Computed values

## Ti$_{4}$Te$_{3}$SeH$_{4}$I$_{4}$ in R3m
rVV10 results
hole effective mass m$_{h}$* harmonically averaged over directions: 0.958 m_e

## NaIrS$_{2}$ in R$\bar{3}$m
r²SCAN results
hole effective mass m$_{h}$* harmonically averaged over directions: 0.946 m_e

## ZrNb$_{3}$O$_{6}$ in R$\bar{3}$
r2SCAN+D3(BJ)-ATM results
hole effective mass m$_{h}$* harmonically averaged over directions: 2.686 m_e

## CaAu2GeS4 in I222
TASK results
hole effective mass m$_{h}$* harmonically averaged over directions: 0.675 m_e

## NaGaSSe in I212121
GGA-PBEsol results
hole effective mass m$_{h}$* harmonically averaged over directions: 0.524 m_e
shear modulus (VRH average): 10.11 GPa
E$_{VRH}$: 27.44 GPa
Poisson's ratio from the Hill-averaged bulk and shear moduli: 0.357
v$_{L}$ (polycrystal): 3.601 km s⁻¹

## NbRuBi in F$\bar{4}$3m
r²SCAN results
hole effective mass m$_{h}$* harmonically averaged over directions: 0.639 m_e

## Zn$_{2}$CdHgS$_{3}$Se in Pm
r²SCAN results
hole effective mass m$_{h}$* harmonically averaged over directions: 0.318 m_e
highest Γ-point phonon frequency of the simulation cell: 312.6 cm⁻¹
ΔE$_{mix}$ vs. Pm Cd$_{3}$HgS$_{3}$Se and Pm Zn$_{3}$HgS$_{3}$Se: -5.770 meV/atom

## CsK2Au3C6 in C2/m
vdW-DF results
hole effective mass m$_{h}$* harmonically averaged over directions: 0.809 m_e

## FrPdH in Cmcm
GGA-PBEsol results
remark: doubtful
hole effective mass m$_{h}$* harmonically averaged over directions: 1.333 m_e

## 4H-ZnS
r²SCAN results
hole effective mass m$_{h}$* harmonically averaged over directions: 0.438 m_e
experiment: ZnS (phase not stated): hole mass = 0.58 m_e

## CO2 in P42/mnm, at 1.5 GPa
HSE06+D3 results
remark: doubtful: two programs disagree under rVV10
hole effective mass m$_{h}$* harmonically averaged over directions: 2.470 m_e

## WO$_{3}$ in P$\bar{4}$2$_{1}$m, -2.4% uniaxial strain along [001]
optB88-vdW results
remark: doubtful: the cell's symmetry or starting geometry may have kept it from a lower structure
hole effective mass m$_{h}$* harmonically averaged over directions: 1.723 m_e

## CaAgSCl in R-3m
rVV10 results
hole effective mass m$_{h}$* harmonically averaged over directions: 0.979 m_e
shear modulus (VRH average): 17.32 GPa
E$_{VRH}$: 44.79 GPa
elastic modulus C$_{11}$: 73.38 GPa
elastic modulus C$_{12}$: 34.02 GPa

## Sc$_{2}$GaF$_{9}$ in P$\bar{3}$m1, -3.6% uniaxial strain along [0001], other dimensions held
DFT-LDA results
remark: doubtful
hole effective mass m$_{h}$* harmonically averaged over directions: 2.911 m_e

## LiAlS$_{2}$ in R$\bar{3}$m
v2-sregTM results
hole effective mass m$_{h}$* harmonically averaged over directions: 0.825 m_e

## S in Cmcm, at 3 GPa
TASK results
remark: doubtful
hole effective mass m$_{h}$* harmonically averaged over directions: 0.677 m_e

## NbSeSH in R3m, -4.5% uniaxial strain along [11-20]
r²SCAN results
hole effective mass m$_{h}$* harmonically averaged over directions: 0.679 m_e

## C6H18Cr2N12 in R-3
TASK results
remark: doubtful
hole effective mass m$_{h}$* harmonically averaged over directions: 7.275 m_e

## CdZn$_{3}$S$_{3}$Te in R3m
N12 results
hole effective mass m$_{h}$* harmonically averaged over directions: 0.357 m_e
shear modulus (VRH average): 27.51 GPa
E$_{VRH}$: 72.26 GPa
elastic modulus C$_{11}$: 110.0 GPa
elastic modulus C$_{12}$: 48.10 GPa

## KMg3CdP3 in Pmm2
mBEEF results
remark: doubtful
hole effective mass m$_{h}$* harmonically averaged over directions: 0.724 m_e

## NaRhS$_{2}$ in R$\bar{3}$m
GGA-PBEsol results
hole effective mass m$_{h}$* harmonically averaged over directions: 1.343 m_e
shear modulus (VRH average): 36.20 GPa
E$_{VRH}$: 93.09 GPa
elastic modulus C$_{11}$: 164.7 GPa
elastic modulus C$_{12}$: 56.12 GPa

## AlSiO$_{3}$ in P$\bar{3}$1m, +1% biaxial strain in the (0001) plane
GGA-PBEsol results
hole effective mass m$_{h}$* harmonically averaged over directions: 0.817 m_e
total energy per atom referenced to zero strain: 2.516 meV/atom
average in-plane normal stress (+ tensile, − compressive): 3.967 GPa

## Sn3SSe5 in Cm
rev-vdW-DF2 results
hole effective mass m$_{h}$* harmonically averaged over directions: 0.628 m_e

## Mg$_{3}$PBr$_{3}$ in Pm$\bar{3}$m
DFT-LDA results
hole effective mass m$_{h}$* harmonically averaged over directions: 0.532 m_e
shear modulus (VRH average): 34.84 GPa
E$_{VRH}$: 85.79 GPa
elastic modulus C$_{11}$: 112.1 GPa
elastic modulus C$_{12}$: 23.74 GPa

## M-type LuTaO$_{4}$
r²SCAN results
hole effective mass m$_{h}$* harmonically averaged over directions: 1.821 m_e

## PbTiO3 in Amm2
r²SCAN results
hole effective mass m$_{h}$* harmonically averaged over directions: 0.495 m_e

## cubic perovskite CsMgCl$_{3}$
r²SCAN results
remark: doubtful
hole effective mass m$_{h}$* harmonically averaged over directions: 1.329 m_e

## Mg$_{2}$AgH$_{5}$ in Cmcm
r2SCAN+D3(BJ) results
hole effective mass m$_{h}$* harmonically averaged over directions: 0.503 m_e

## NaTaF$_{6}$ in P4$_{2}$/mcm
GLLB-SC results
remark: doubtful
hole effective mass m$_{h}$* harmonically averaged over directions: 5.771 m_e

## Sc$_{2}$In$_{3}$GaN$_{6}$ in C2/m
EV93 results
remark: doubtful
hole effective mass m$_{h}$* harmonically averaged over directions: 0.495 m_e

## Mg$_{4}$SnSSe$_{4}$ in R3m
r²SCAN results
hole effective mass m$_{h}$* harmonically averaged over directions: 0.710 m_e

## SrZrO2Se in P4mm
GGA-PBEsol results
hole effective mass m$_{h}$* harmonically averaged over directions: 0.928 m_e
shear modulus (VRH average): 37.28 GPa
E$_{VRH}$: 98.60 GPa
elastic modulus C$_{11}$: 189.0 GPa
elastic modulus C$_{12}$: 61.93 GPa